[r²SCANh] Be5CN2 (No. 119): total spin moment = 0.00 μB/formula unit
[r²SCAN+rVV10] BeCrO3H (No. 164): total spin moment = 0.00 μB/formula unit
[r²SCAN+rVV10] NaCl-type YAs: total spin moment = 0.00 μB/formula unit
[r²SCAN+rVV10] trirutile Ta2VO6 (remark: not the ground state): total spin moment = 3.00 μB/formula unit
[HSE06 hybrid DFT] WVS2Te2 (P3m1) (remark: another spin order may be lower): total spin moment = 1.26 μB/formula unit
[HSE06 hybrid DFT] LuInSe2 (R-3m): total spin moment = 0.00 μB/formula unit
[r²SCAN+rVV10] Na3TaO4 (Pnma): total spin moment = 0.00 μB/formula unit
[DFT-LDA] V4SSe7 (No. 156) (remark: another spin order may be lower): total spin moment = 0.85 μB/formula unit
[r2SCAN meta-GGA] WFe2Ni6 (No. 12): total spin moment = 7.2 μB/formula unit
[DFT (PBEsol)] FeMnB2 (No. 26): total spin moment = 3.09 μB/formula unit
[r2SCAN meta-GGA] Ni3Si7P10 (Cm): total spin moment = 0.00 μB/formula unit
[r²SCAN+rVV10] NiO(OH) (Cm) (remark: the magnetic order is undecided): total spin moment = 1.0 μB/formula unit